At the r2SCAN level, SrCu2Ge2 in I4/mmm shows an asymmetry parameter of the electric field gradient at Ge of 0.00, a magnitude of the Ge quadrupole coupling constant of 34.8 MHz and a max. NQR freq. (Ge) of 5.80 MHz. At the r²SCAN+rVV10 shifted to the HSE06 gap level, As4 Ge1 Se8 in F-43m shows a direct contribution to the absorption coefficient at 589 nm of 29 per μm and a theoretical maximum power conversion efficiency of a 0.5 μm thick solar cell from direct absorption of 15.7 %. According to HSE06, SrZn2F6 in P-31m has a calculated band gap of 7.13 eV. At the PET-OMat-S (machine-learned potential) level, Al2 Co1 Rh1 in P4/mmm (P4/mmm chemical order, 67% hetero-pairs) shows an incompressibility of 180 GPa. According to r2SCAN, Ca2Ag in Pnma has an average Bader volume per Ca atom of 27.6 Å^3 and an average Bader volume per Ag atom of 44.2 Å^3. At the r2SCAN level, Ga1 Ir2 Sc4 Zn1 in R-3m shows an unscreened Drude plasma frequency ħω_p of 4.14 eV, a lowest volume plasmon energy Ep of 13.75 eV, a −ε′/ε″ (633 nm) of 0.08, a solar absorptance of an opaque sample of 47 %, a visible transmittance T_vis at a film thickness of 10 nm of 47 % and a width of the photon-energy range with hyperbolic dispersion of 0.00 eV. According to r²SCAN+U, Li6CoFe(CO3)2(PO4)2 in Pm has a VB1–VB2 splitting in the spin channel of the VBM of 1.04 eV. At the r2SCAN level, Ba3 Si23 in Pm-3n shows an average Bader volume per Ba atom of 26.4 Å^3 and an average Bader volume per Si atom of 20.1 Å^3. At the r²SCAN+rVV10 level, the (201) face of Cs4 I5 In1 in P4 shows a surface formation energy of 0.22 J m⁻². According to r²SCAN+rVV10, hexagonal WC(10-10)/cubic Sc3InN(100) has a work of separation of 3.74 J m⁻², a shortest interatomic distance across the interface of 2.27 Å and a contact potential difference of 2.15 eV. At the HSE06 level, Cd3 S2 Se4 Zn3 in P3m1 (under uniaxial strain of -1.6% in the [1-100] direction) shows a calculated minimum vertical band gap of 1.725 eV, a ΔE vs. the undeformed cell of 1.160 meV/atom and a uniaxial stress (+ tensile, − compressive) of -0.926 GPa. At the r2SCAN level, VFe3Si4 in R3 shows a V 3d partial density of states at the Fermi level per eV per V atom of 1.08, a Fe 3d partial density of states at the Fermi level per eV per Fe atom of 0.63 and a Si 3p partial density of states at the Fermi level per eV per Si atom of 0.091. At the r2SCAN level, Au1 Pd2 Y6 in Immm shows a DOS at EF of 0.91 per eV per atom. At the r²SCAN+rVV10 level, ordered InSe0.75S0.25 in P63mc shows a volume per atom of 28.7 A^3/atom. At the LDA level, Pb2SeTe in Pmm2 (+2.4% uniaxial strain along [010]) (remark: without LO-TO splitting) shows a highest-frequency Γ mode without LO–TO splitting of 93 cm⁻¹. According to HSE12, Sr2AlNbO6 (strontium aluminum niobate) in P4/mmm has a calculated band gap of 2.28 eV.